Simulation summary

When Bi$_{3}$La$_{6}$PTe$_{2}$ (space group C2/m, #12) is calculated with PET-MAD-S 1.6 (machine-learned potential), the unit cell volume is 826.5 Å³ and the number of formula units Z is 2. When Nb2Zn (space group I4/mmm) is calculated with r2SCAN, the unit cell volume is 100.3 Å³ and the number of atoms in the cell is 6. When PdRu$_{3}$Sc$_{4}$ (space group P4/mmm, #123) is calculated with r2SCAN, the unit cell volume is 133.3 Å³ and the number of formula units Z is 1. We ran PBE on cadmium hafnate (CdHfO$_{3}$) (space group Pnma, #62) and found that its unit cell volume is 253.0 Å³, its number of formula units Z is 4 and its volume per atom is 12.65 Å³. We ran HSE06 on In4AuCu (space group I422) and found that its unit cell volume is 253.5 Å³ and its number of atoms in the cell is 12. When MoVN$_{2}$ (space group P-6m2, #187) is calculated with PBE, the unit cell volume is 75.50 Å³ and the number of atoms in the cell is 8. When NbBaF6 (space group No. 225) is calculated with r2SCAN, the unit cell volume (32 atoms) is 762.8 Å³. When Hf2NbWC4 (space group C2/m) is calculated with LDA, the unit cell volume (16 atoms) is 177.8 Å³.